Simulation summary

film of hafnium nitride on silicon(100) / r2SCAN / energy per unit interface area 1.31 J m-2
PtSn4 on InAs(001) / r2SCAN / energy per unit interface area 0.48 J m-2
film of nickel disilicide on silicon(110), with segregated Er / r2SCAN / energy per unit interface area 0.41 J m-2
film of tantalum disilicide on beryllium telluride (110) / r2SCAN / energy per unit interface area 1.53 J m-2
film of iridium monosilicide on silicon(100), with segregated Ga / r2SCAN / energy per unit interface area 1.19 J m-2
ZrRuSi on GaN(10-10) / r2SCAN / energy per unit interface area 1.35 J m-2
film of ditungsten boride on AlGaN2(0001) / r2SCAN / energy per unit interface area 2.54 J m-2
TaIr3 on BP(001) / r2SCAN / energy per unit interface area 1.91 J m-2